Simulation summary

With r²SCAN+rVV10, we obtain for monoclinic Ba2SiS4 (P2_1/c, no. 14) a mean Bader atomic volume of barium of 26.8 Å3, a mean Bader atomic volume of silicon of 5.7 Å3 and a mean Bader atomic volume of sulfur of 31.7 Å3.

With DFT (r2SCAN), we obtain for tetragonal YMgAl2 (P4/mmm, no. 123) a mean Bader atomic volume of yttrium of 17.2 Å3, a mean Bader atomic volume of magnesium of 7.4 Å3 and a mean Bader atomic volume of aluminum of 29.4 Å3.

With DFT (r2SCAN), we obtain for La2Cu3SnGe4 (P-4m2) a mean Bader atomic volume of lanthanum of 22.3 Å3, a mean Bader atomic volume of copper of 15.3 Å3, a mean Bader atomic volume of tin of 22.6 Å3 and a mean Bader atomic volume of germanium of 21.0 Å3.

Calculations on Sc6PdAl3 (P21/m) with DFT (r2SCAN) yield a mean Bader atomic volume of scandium of 13.5 Å3, a mean Bader atomic volume of palladium of 31.1 Å3 and a mean Bader atomic volume of aluminum of 29.7 Å3.

Calculations on orthorhombic Mn3Fe2O8 (Pmn2_1, no. 31) with r²SCAN+U yield a mean Bader atomic volume of manganese of 7.2 Å3, a mean Bader atomic volume of iron of 8.9 Å3 and a mean Bader atomic volume of oxygen of 12.0 Å3.

Calculations on MoNiP2 (P63/mmc) with DFT (r2SCAN) yield a mean Bader atomic volume of molybdenum of 13.6 Å3, a mean Bader atomic volume of nickel of 9.8 Å3 and a mean Bader atomic volume of phosphorus of 15.1 Å3.

Calculations on tetragonal Pd12GaSn3 (P4/mmm, no. 123) with DFT (r2SCAN) yield a mean Bader atomic volume of palladium of 16.0 Å3, a mean Bader atomic volume of gallium of 12.2 Å3 and a mean Bader atomic volume of tin of 15.4 Å3.

Calculations on tetragonal Y2MnPt4Ga3 (P-4m2, no. 115) with DFT (r2SCAN) yield a mean Bader atomic volume of yttrium of 15.4 Å3, a mean Bader atomic volume of manganese of 12.6 Å3, a mean Bader atomic volume of platinum of 24.3 Å3 and a mean Bader atomic volume of gallium of 14.1 Å3.

With DFT (r2SCAN), we obtain for hexagonal Tb5Ru19P12 (P-62m, no. 189) a mean Bader atomic volume of terbium of 15.2 Å3, a mean Bader atomic volume of ruthenium of 15.4 Å3 and a mean Bader atomic volume of phosphorus of 13.7 Å3.

Calculations on Zr6TiGa2 (P-62m) with DFT (r2SCAN) yield a mean Bader atomic volume of zirconium of 19.1 Å3, a mean Bader atomic volume of titanium of 22.5 Å3 and a mean Bader atomic volume of gallium of 26.2 Å3.

Calculations on monoclinic Sc2AuGe (P2_1/m, no. 11) with DFT (r2SCAN) yield a mean Bader atomic volume of scandium of 11.6 Å3, a mean Bader atomic volume of gold of 29.4 Å3 and a mean Bader atomic volume of germanium of 27.1 Å3.

Calculations on monoclinic Zn7Al3 (C2/m, no. 12) with DFT (r2SCAN) yield a mean Bader atomic volume of zinc of 15.8 Å3 and a mean Bader atomic volume of aluminum of 13.1 Å3.